{"compound": "rutile NiF2", "space_group": "P42/mnm", "system": "at 600 K", "method": "r²SCAN+U", "lattice thermal conductivity [W/(m K)]": 8.1, "isotopically pure lattice thermal conductivity [W/(m K)]": 8.1, "lattice thermal conductivity in 100 nm grains [W/(m K)]": 6.6, "lattice thermal diffusivity [mm²/s]": 2.3, "isochoric heat capacity [MJ/(m³ K)]": 3.55, "heat capacity weighted anharmonic linewidth percent of frequency": 3.3}
{"compound": "Ra₂NpO₂(PO₄)₂", "space_group": "C2/m", "method": "r2SCAN meta-GGA", "sizes of spin moments (with spin-orbit coupling, Np) [μB]": 0.75, "net spin moment (with spin-orbit coupling) [μB per formula unit]": 0.94}